Simulation summary

aluminum molybdenum oxide (Al₂Mo₃O₁₂) in Pbcn, #60 was studied in r2SCAN meta-GGA, where its surface oxygen vacancy formation energy equals 4.48 eV.